Computed values

Al3V3N8 (P-6); MACE-MPA-0 (machine-learned potential); conventional cell volume: 179.7 Å³; number of formula units Z: 1
In₄GaN₅ (Imm2); PET-OMAD-S+D3(BJ) (machine-learned potential); conventional cell volume: 287.0 Å³; number of formula units Z: 2
ScIrSi (Pnma); DFT-r2SCAN; conventional cell volume (12 atoms): 190.9 Å³
ZnTaNO₂ (I4/mcm); DFT-HSE06; conventional cell volume (Z = 4): 226.9 Å³